Calculated properties

Q: What does PET-OMat-S (machine-learned potential) give for ZrTaNi2Ge4 (P4mm)?
A: The unit cell volume is 124.9 Å³ and the number of formula units Z is 1.

Q: What does PET-OMat-S (machine-learned potential) give for Zr3N2 (R-3m, #166)?
A: The unit cell volume (hexagonal axes) is 219.3 Å³ and the number of atoms in the cell is 15.

Task: estimate the PBE result for Zr2NS (P4/mmm, #123).
Answer: unit cell volume 60.15 Å³ and number of atoms in the cell 4

Q: What does r2SCAN give for Ti2MnFe (Fm-3m, #225) (remark: doubtful)?
A: The unit cell volume is 208.5 Å³, the number of formula units Z is 4 and the volume per atom is 13.03 Å³.

Q: What does PBE give for Pt2AgCu5 (Cmmm, #65)?
A: The unit cell volume is 219.0 Å³, the number of atoms in the cell is 16 and the volume per atom is 13.69 Å³.

Q: What does PBE give for fangite (Tl3AsS4)?
A: The unit cell volume is 969.9 Å³ and the number of atoms in the cell is 32.

Task: estimate the EAM (force field) result for Cu7PtAu (Imm2, #44).
Answer: unit cell volume 224.6 Å³ and number of atoms in the cell 18

Q: What does PBEsol give for Ir2Ga2Ge (P-3m1, #164) (remark: doubtful: it relaxed to a cell whose proportions differ from the given one's by over 8%)?
A: The unit cell volume is 78.92 Å³, the number of formula units Z is 1 and the volume per atom is 15.78 Å³.

Q: What does PBE give for HfGeSi (F222, #22)?
A: The unit cell volume (24 atoms) is 409.0 Å³.

Task: estimate the r2SCAN+rVV10 result for BaCuVTe3 (Cmcm, #63).
Answer: unit cell volume 660.2 Å³, number of formula units Z 4 and volume per atom 27.51 Å³

Q: What does PBEsol give for KCu5Si3 (Cmcm, #63)?
A: The unit cell volume (Z = 4) is 551.5 Å³.

Q: What does r2SCAN+rVV10 give for YBeGe2 (Cmcm, #63)?
A: The unit cell volume is 280.8 Å³ and the number of formula units Z is 4.

Q: What does r2SCAN give for GdIn3O6 (C2, #5)?
A: The unit cell volume is 2202 Å³ and the number of formula units Z is 16.

Task: estimate the PBEsol result for CaMg5Se6 (C2/m, #12).
Answer: unit cell volume (Z = 2) 505.9 Å³ and volume per atom 21.08 Å³

Task: estimate the r2SCAN result for ZnCr2S4 (Imma, #74).
Answer: unit cell volume 1004 Å³ and number of formula units Z 8

Task: estimate the LDA result for Sc4HfN4 (I4/m, #87).
Answer: unit cell volume 219.8 Å³, number of atoms in the cell 18 and volume per atom 12.21 Å³

Q: What does MACE-MPA-0 (machine-learned potential) give for NiNb2O6 (Cmmm, #65) (remark: not the ground state)?
A: The unit cell volume is 427.8 Å³, the number of atoms in the cell is 36 and the volume per atom is 11.88 Å³.

Q: What does PBEsol give for chalcopyrite ZnGeP2?
A: The unit cell volume is 315.3 Å³ and the number of atoms in the cell is 16.

Q: What does r2SCAN give for LaLuAl2O6 (P-3m1)?
A: The unit cell volume (10 atoms) is 122.3 Å³.

Q: What does PBEsol give for Hf3SnSe8 (P2, #3)?
A: The unit cell volume is 296.1 Å³, the number of formula units Z is 1 and the volume per atom is 24.68 Å³.

Q: What does r2SCAN give for Cs2TlPBr6 (Fm-3m, #225)?
A: The unit cell volume (Z = 4) is 1462 Å³.

Q: What does SevenNet-l3i5 (machine-learned potential) give for Mn2GaB2 (Cmmm, #65)?
A: The unit cell volume (10 atoms) is 93.29 Å³.

Task: estimate the r2SCAN result for BaCrO4 (I4_1/a, #88).
Answer: unit cell volume (24 atoms) 375.6 Å³

Q: What does vdW-DF3-opt1 give for Ag3Ga (Pm-3m, #221)?
A: The unit cell volume is 66.73 Å³ and the number of formula units Z is 1.

Q: What does r2SCAN give for PtAsSe (P213)?
A: The unit cell volume is 231.5 Å³ and the number of formula units Z is 4.

Task: estimate the WC result for Ga3Al2As2Sb3 (Cm).
Answer: unit cell volume (20 atoms) 532.9 Å³

Task: estimate the PBEsol result for CaCd2In (P4/mmm).
Answer: unit cell volume (4 atoms) 95.72 Å³ and volume per atom 23.93 Å³

Task: estimate the r2SCAN+D3(BJ) result for Hf2SnSSe5 (Cm).
Answer: unit cell volume (Z = 2) 458.7 Å³ and volume per atom 25.48 Å³

Q: What does PBEsol give for YSc3Sb3Te (Imma, #74)?
A: The unit cell volume is 820.4 Å³ and the number of atoms in the cell is 32.

Task: estimate the PET-OMat-S (machine-learned potential) result for HfZrMoN3 (P3m1, #156).
Answer: unit cell volume 67.90 Å³ and number of atoms in the cell 6

Task: estimate the r2SCAN result for Hf5Au4 (I4/mmm, #139).
Answer: unit cell volume (Z = 2) 354.2 Å³ and volume per atom 19.68 Å³

Q: What does r2SCAN give for Ti3W2Zn (P4/mmm, #123)?
A: The unit cell volume is 95.00 Å³ and the number of formula units Z is 1.